Simulation summary

CuNiSb2 [P-3m1, trigonal] by r2SCAN meta-GGA -> electrical resistivity along the a axis at room temperature 7.9 μΩ·cm, resistivity parallel to c at room temperature 14 μΩ·cm
zeta-Ti4N3 by r2SCAN meta-GGA -> electrical resistivity along the a axis at room temperature 47 μΩ·cm, resistivity parallel to c at room temperature 32 μΩ·cm
Ca4In2N [I41/amd] by r2SCAN meta-GGA -> electrical resistivity along the a axis at room temperature 31 μΩ·cm, resistivity parallel to c at room temperature 110 μΩ·cm
Zr2SbP [P63/mmc, hexagonal] by PBEsol with spin–orbit coupling -> electrical resistivity along the a axis at room temperature 29 μΩ·cm, resistivity parallel to c at room temperature 34 μΩ·cm
Sc3Si5 [P-62m, hexagonal] by r2SCAN meta-GGA -> electrical resistivity along the a axis at room temperature 40 μΩ·cm, resistivity parallel to c at room temperature 44 μΩ·cm
Ta2Co [I4/mcm] by PBEsol with spin–orbit coupling -> electrical resistivity along the a axis at room temperature 51 μΩ·cm, resistivity parallel to c at room temperature 53 μΩ·cm
LaMg5Ag2 [Immm] by r2SCAN meta-GGA -> electrical resistivity along the a axis at room temperature 14 μΩ·cm, resistivity ρb at room temperature 24 μΩ·cm, resistivity parallel to c at room temperature 16 μΩ·cm
CaSi3 [I4/mmm, tetragonal] by r2SCAN meta-GGA -> electrical resistivity along the a axis at room temperature 22 μΩ·cm, resistivity parallel to c at room temperature 69 μΩ·cm